DFT results

Crystal, Symmetry, Case, Theory, Energy of the lowest unoccupied surface state below the CBM [eV], Mean of the two principal surface stresses (tension positive) [N/m]
InAl4Sb5, Imm2, "(010) surface, ending in AlSb over AlSb and InSb", r²SCAN+rVV10, 0.40, 0.2